| Formula | Space group | Method | Result |
|---|---|---|---|
| ThNi₂Si₂ | No. 139 | r²SCAN | bandwidth of hyperbolic dispersion 0.00 eV; CIE 1976 a,b chroma 6; lightness L* 73; CIE a* 6; b* -3; minimum principal-axis plasma energy ħω_p,min 4.10 eV |
| Li₃Hf₄As₅ | No. 164 | r²SCAN | mass density 8.81 g/cm^3; energy above the convex hull of competing phases 91 meV/atom; atomization energy per atom 4.66 eV/atom; Fermi-level density of states 0.26 per eV per atom |